Computed values

OFR2 predicts that AlAu5P (aluminum gold phosphide) (P4/mmm) has an energy of formation of 0.0 eV per atom.

DFT (r2SCAN) predicts that the Ac-Mg-Zn-In compound AcMgZn2In (I-4m2) has a mean Bader charge (Ac) of 1.57 e, a mean Bader charge (Mg) of 1.37 e, a mean Bader charge (Zn) of -1.08 e and a mean Bader charge (In) of -0.79 e.

hybrid DFT (HSE06) predicts that LuS2 (C2/m) has a calculated smallest direct gap of 3.177 eV, a shear modulus (Hill average) of 36.67 GPa, a Young's modulus (Hill average) of 95.18 GPa, a Poisson's ratio (Hill average) of 0.298, a longitudinal speed of sound in a polycrystal of 4.579 km/s and a transverse speed of sound in a polycrystal of 2.457 km/s.

DFT (r2SCAN) gives the Pd-Pt-Ag-Au compound Pd2PtAg2Au2 (C2/m) an elastic constant (C11) of 225 GPa, an elastic constant (C12) of 135 GPa, an elastic constant (C13) of 118 GPa, an elastic constant (C22) of 197 GPa, an elastic constant (C23) of 139 GPa and an elastic constant (C33) of 227 GPa.

DFT (r2SCAN) predicts that a random alloy of CdxZn1−xGeP2 (x = 0.375) (I-42d) has a mean nearest neighbour distances (Cd–P) of 2.52 Å and a mean nearest neighbour distances (Zn–P) of 2.38 Å.

DFT (r2SCAN) gives SrPdGaSi2 (strontium palladium gallium silicide) (I-4m2) an electrons per atom (filled shells, Pd 4d) of 9.4, a band centre from the Fermi level (filled shells, Pd 4d) of -3.64 eV, an electrons per atom (filled shells, Ga 4s) of 1.1, a band centre from the Fermi level (filled shells, Ga 4s) of -7.46 eV, an electrons per atom (filled shells, Ga 4p) of 2.3 and a band centre from the Fermi level (filled shells, Ga 4p) of -4.38 eV.

DFT-LDA predicts that CaSnO3 (R-3) has a mean electronic relative permittivity of 3.796, a long-wavelength refractive index (mean over directions) of 1.948 and a birefringence (extraordinary less ordinary index) of -0.081.

DFT (r2SCAN) predicts that Mn3ZnGe2 (manganese zinc germanide) (P6/mmm) has a net moment of 1.4 μB per atom.

DFT (r2SCAN) gives Na1 O9 P3 Sr1 (P-1) a mean electron mass of 0.52 electron masses.

DFT (r2SCAN) gives TmBi2O4Cl (P4/mmm) (at 300 K) a lattice thermal conductivity within one 100 nm grain (a) of 6.7 W/(m K), a lattice thermal conductivity within one 100 nm grain (b) of 6.7 W/(m K) and a lattice thermal conductivity within one 100 nm grain (c) of 0.82 W/(m K).

DFT (r2SCAN) predicts that In1 Mg2 O6 Sb1 (R3) has an energy of formation of -2.2 eV per atom.

r²SCAN + SOC gives Y3BiO3 (yttrium bismuth oxide) (C2/m) a valence spin splitting of 0.00 meV, a valence spin splitting coefficient α of 0.00 eV Å, a conduction spin splitting of 0.00 meV and a conduction spin splitting coefficient α of 0.00 eV Å.